TaRu4Al3 (space group Pmmm)
functional: SevenNet-0 (machine-learned potential)
bulk modulus: 208 GPa

CaPd2Au (space group R-3m)
functional: DFT (r2SCAN)
Pd 4d orbital occupancy per atom: 9.5
E_F-referenced center of mass of the occupied Pd 4d partial DOS: -2.54 eV
Au 5d orbital occupancy per atom: 9.8
E_F-referenced center of mass of the occupied Au 5d partial DOS: -4.50 eV